Computed values

1. TbB4 (P4/mbm): r2SCAN+D3 a 7.085 Å, lattice constant c 4.008 Å; vs experiment: a = 7.118, c = 4.029 Å (tetragonal)